crystal; symmetry; functional; resistivity at 300 K of a square wire 8 nm wide, with spin-orbit coupling [μΩ cm]
TaBeB; P-6m2; GGA-PBEsol; 99.4
Ta₂ReTc; #225; GGA-PBEsol; 22.5